First-principles data

At the r2SCAN level, KTl3(SeO3)2 (C2/m) shows a cell volume (Z = 2) of 475.2 Å³.
According to PBEsol, SrNi2Si2 (I4/mmm) has a cell volume V of 161.4 Å³, a number of formula units Z of 2 and a volume per atom of 16.14 Å³.
At the PBEsol level, YNiAl2 (P4/mmm) shows a unit cell volume (4 atoms) of 69.33 Å³.
At the r2SCAN+rVV10 level, C11H18N2O3S2 (P-1) shows a unit cell volume of 653.0 Å³, a number of atoms in the cell of 72 and a volume per atom of 9.070 Å³.